{"formula": "Cr6RuSi", "sg": "Pm-3", "xc": "r2SCAN", "formation energy relative to the convex hull [meV atom⁻¹]": 209, "cohesive energy [eV per atom]": 3.95, "N(EF) [per eV per atom]": 0.20, "unrenormalised electronic heat capacity coefficient [mJ/(mol K²)]": 3.68, "ρ_calc [g/cm³]": 7.29}
{"formula": "LiB6C", "sg": "Amm2, No. 38", "xc": "r2SCAN", "Cv (T = 50 K) [J/(mol K)]": 0.8, "Cv (T = 100 K) [J/(mol K)]": 10.4, "Cv (T = 200 K) [J/(mol K)]": 49.6, "Cv (T = 298 K) [J/(mol K)]": 89.6, "Cv (T = 600 K) [J/(mol K)]": 156.0, "Cv (T = 1000 K) [J/(mol K)]": 181.6}
{"formula": "Y2NiPdC", "sg": "P4/mmm", "xc": "r2SCAN", "formation energy relative to the convex hull [meV atom⁻¹]": 46, "cohesive energy [eV per atom]": 5.53, "N(EF) [per eV per atom]": 0.45, "unrenormalised electronic heat capacity coefficient [mJ/(mol K²)]": 5.30, "ρ_calc [g/cm³]": 6.64}
{"formula": "ZrNbAl6", "sg": "P4/mmm, No. 123", "xc": "r2SCAN", "formation energy relative to the convex hull [meV atom⁻¹]": 22, "cohesive energy [eV per atom]": 4.69, "N(EF) [per eV per atom]": 0.22, "unrenormalised electronic heat capacity coefficient [mJ/(mol K²)]": 4.08, "ρ_calc [g/cm³]": 4.33}
{"formula": "FeCo4Ni4", "sg": "I4/mmm, No. 139", "xc": "r2SCAN", "formation energy relative to the convex hull [meV atom⁻¹]": 51, "cohesive energy [eV per atom]": 4.70, "N(EF) [per eV per atom]": 0.96, "unrenormalised electronic heat capacity coefficient [mJ/(mol K²)]": 20.34, "ρ_calc [g/cm³]": 9.05}
{"formula": "Ti3W3Ge2Si", "sg": "P-62m, No. 189", "xc": "PBEsol+DMFT", "linear specific heat coefficient γ [mJ/(mol K²)]": 19.098}
{"formula": "ordered ScIn0.2Al0.8", "sg": "P4/mmm, No. 123", "xc": "r2SCAN", "formation energy relative to the convex hull [meV atom⁻¹]": 20, "cohesive energy [eV per atom]": 4.16, "N(EF) [per eV per atom]": 0.39, "unrenormalised electronic heat capacity coefficient [mJ/(mol K²)]": 1.86, "ρ_calc [g/cm³]": 3.76}
{"formula": "ScZrPd2Sn2", "sg": "R3m, No. 160", "xc": "r2SCAN", "formation energy relative to the convex hull [meV atom⁻¹]": 12, "cohesive energy [eV per atom]": 4.93, "N(EF) [per eV per atom]": 0.47, "unrenormalised electronic heat capacity coefficient [mJ/(mol K²)]": 6.66, "ρ_calc [g/cm³]": 7.54, "E_form (SOC) [eV per atom]": -0.859}
{"formula": "Ti2AsH", "sg": "Cmcm, No. 63", "xc": "PBEsol+DMFT at 600 K with a fixed double counting", "proportion of states on the magnetic ions at the poorer edge of the DMFT band gap, defined as 0 if the gap is absent or set by a broad band [%]": 0.00, "electronic heat capacity coefficient by DMFT [mJ/(mol K²)]": 3.72}
{"formula": "Sc3AuZn8", "sg": "R3m, No. 160", "xc": "r2SCAN", "formation energy relative to the convex hull [meV atom⁻¹]": 49, "cohesive energy [eV per atom]": 2.64, "N(EF) [per eV per atom]": 0.45, "unrenormalised electronic heat capacity coefficient [mJ/(mol K²)]": 12.7, "ρ_calc [g/cm³]": 7.39, "E_form (SOC) [eV per atom]": -0.370}
{"formula": "Cu3V4O12", "sg": "Cm, No. 8", "xc": "r2SCAN+U", "formation energy relative to the convex hull [meV atom⁻¹]": 51, "N(EF) [per eV per atom]": 0.17, "unrenormalised electronic heat capacity coefficient [mJ/(mol K²)]": 7.4, "ρ_calc [g/cm³]": 5.16}
{"formula": "Rb4SnO4", "sg": "P-1, No. 2", "xc": "r2SCAN", "vibrational contribution to the entropy at 50 K [J/(mol K)]": 54.9, "vibrational contribution to the entropy at 100 K [J/(mol K)]": 134.1, "vibrational contribution to the entropy at 200 K [J/(mol K)]": 245.7, "vibrational contribution to the entropy at 298 K [J/(mol K)]": 322.2, "vibrational contribution to the entropy at 600 K [J/(mol K)]": 468.9, "vibrational contribution to the entropy at 1000 K [J/(mol K)]": 581.4}
{"formula": "NiCu3Al2", "sg": "P-3m1, No. 164", "xc": "PBEsol+DMFT", "linear specific heat coefficient γ [mJ/(mol K²)]": 10.656}
{"formula": "TaPd8Al2", "sg": "Immm, No. 71", "xc": "r2SCAN", "formation energy relative to the convex hull [meV atom⁻¹]": 35, "cohesive energy [eV per atom]": 4.98, "N(EF) [per eV per atom]": 0.32, "unrenormalised electronic heat capacity coefficient [mJ/(mol K²)]": 8.2, "ρ_calc [g/cm³]": 10.83, "E_form (SOC) [eV per atom]": -0.616}
{"formula": "TaRu2In", "sg": "Fm-3m, No. 225", "xc": "PBEsol+DMFT", "linear specific heat coefficient γ [mJ/(mol K²)]": 0.704}
{"formula": "V3SiC2", "sg": "P63/mmc, No. 194", "xc": "r2SCAN", "formation energy relative to the convex hull [meV atom⁻¹]": 63, "cohesive energy [eV per atom]": 6.22, "N(EF) [per eV per atom]": 0.64, "unrenormalised electronic heat capacity coefficient [mJ/(mol K²)]": 9.06, "ρ_calc [g/cm³]": 5.43}
{"formula": "Nb4W", "sg": "I4/m, No. 87", "xc": "PBEsol+DMFT", "linear specific heat coefficient γ [mJ/(mol K²)]": 15.235}
{"formula": "NbMoSeTe3", "sg": "P3m1, No. 156", "case": "-1.5% (0001) biaxial strain", "xc": "PBEsol+DMFT", "linear specific heat coefficient γ [mJ/(mol K²)]": 11.010}
{"formula": "Mn2Au3", "sg": "C2/m, No. 12", "xc": "r2SCAN", "formation energy relative to the convex hull [meV atom⁻¹]": 11, "cohesive energy [eV per atom]": 3.66, "N(EF) [per eV per atom]": 0.29, "unrenormalised electronic heat capacity coefficient [mJ/(mol K²)]": 3.45, "ρ_calc [g/cm³]": 14.14, "E_form (SOC) [eV per atom]": -0.334}
{"formula": "Y6CrSi2S14", "sg": "P1, No. 1", "xc": "r2SCAN", "Cv (T = 50 K) [J/(mol K)]": 110, "Cv (T = 100 K) [J/(mol K)]": 288, "Cv (T = 200 K) [J/(mol K)]": 451, "Cv (T = 298 K) [J/(mol K)]": 511, "Cv (T = 600 K) [J/(mol K)]": 557, "Cv (T = 1000 K) [J/(mol K)]": 568}
{"formula": "MgCr4Se8", "sg": "F-43m, No. 216", "xc": "r2SCAN", "vibrational contribution to the entropy at 50 K [J/(mol K)]": 49, "vibrational contribution to the entropy at 100 K [J/(mol K)]": 153, "vibrational contribution to the entropy at 200 K [J/(mol K)]": 326, "vibrational contribution to the entropy at 298 K [J/(mol K)]": 445, "vibrational contribution to the entropy at 600 K [J/(mol K)]": 664, "vibrational contribution to the entropy at 1000 K [J/(mol K)]": 828}
{"formula": "KAu2O4", "sg": "I41/a", "xc": "r2SCAN", "formation energy relative to the convex hull [meV atom⁻¹]": 0.0, "cohesive energy [eV per atom]": 3.30, "N(EF) [per eV per atom]": 0.32, "unrenormalised electronic heat capacity coefficient [mJ/(mol K²)]": 5.32, "ρ_calc [g/cm³]": 7.68, "E_form (SOC) [eV per atom]": -0.612}
{"formula": "Hf2TaC2", "sg": "C2/c, No. 15", "xc": "r2SCAN, harmonic, at constant volume", "CV(298 K) from r2SCAN harmonic phonons [J/(mol K)]": 98.0}
{"formula": "Ir3Zn4", "sg": "P63/m, No. 176", "xc": "r2SCAN", "formation energy relative to the convex hull [meV atom⁻¹]": 105, "cohesive energy [eV per atom]": 4.05, "N(EF) [per eV per atom]": 0.44, "unrenormalised electronic heat capacity coefficient [mJ/(mol K²)]": 7.28, "ρ_calc [g/cm³]": 14.33, "E_form (SOC) [eV per atom]": -0.152}
{"formula": "Y3InAl3", "sg": "C2/m, No. 12", "xc": "r2SCAN", "formation energy relative to the convex hull [meV atom⁻¹]": 79, "cohesive energy [eV per atom]": 4.15, "N(EF) [per eV per atom]": 0.53, "unrenormalised electronic heat capacity coefficient [mJ/(mol K²)]": 8.68, "ρ_calc [g/cm³]": 4.48}
{"formula": "YCo2SiSb", "sg": "I4mm, No. 107", "xc": "PBEsol+DMFT", "linear specific heat coefficient γ [mJ/(mol K²)]": 22.640}
{"formula": "NiRh3Zn4", "sg": "P4/mmm", "xc": "r2SCAN", "formation energy relative to the convex hull [meV atom⁻¹]": 5, "cohesive energy [eV per atom]": 3.76, "N(EF) [per eV per atom]": 0.42, "unrenormalised electronic heat capacity coefficient [mJ/(mol K²)]": 7.92, "ρ_calc [g/cm³]": 10.14}
{"formula": "TaVSi3C5", "sg": "P3m1", "xc": "PBEsol+DMFT", "linear specific heat coefficient γ [mJ/(mol K²)]": 9.72}
{"formula": "TaTc", "sg": "Pm-3m, No. 221", "xc": "a learned potential, harmonic, at constant volume, without any electrons' part, on a structure that the potential relaxed and DFT didn't", "lattice specific heat Cv at 298 K (harmonic phonons, ML potential) [J/(mol K)]": 46.6}
{"formula": "Cr2GeTe6", "sg": "P-31m, No. 162", "xc": "r2SCAN+rVV10", "formation energy relative to the convex hull [meV atom⁻¹]": 62, "cohesive energy [eV per atom]": 3.19, "N(EF) [per eV per atom]": 0.47, "unrenormalised electronic heat capacity coefficient [mJ/(mol K²)]": 9.90, "ρ_calc [g/cm³]": 6.60, "E_form (SOC) [eV per atom]": -0.239}
{"formula": "Hf2Pd", "sg": "I4/mcm, No. 140", "xc": "PBEsol+DMFT", "linear specific heat coefficient γ [mJ/(mol K²)]": 5.091}
{"formula": "ScSe2S", "sg": "Cmcm, No. 63", "xc": "r2SCAN+rVV10", "formation energy relative to the convex hull [meV atom⁻¹]": 95, "cohesive energy [eV per atom]": 4.41, "N(EF) [per eV per atom]": 0.14, "unrenormalised electronic heat capacity coefficient [mJ/(mol K²)]": 1.32, "ρ_calc [g/cm³]": 4.86}